When GaInSeS [R3m] (light: sun, lifetime: 1, gap: HSE06, bands: semilocal) is calculated with a photovoltaic cell's simulation (drift-diffusion, with HSE06's gap and AMSET on r2SCAN's bands), the solar cell efficiency is 16.5 %, the open-circuit photovoltage under sunlight is 0.98 V, the short-circuit current per unit incident power under solar illumination is 216 mA/W and the FF (solar illumination) is 78 %.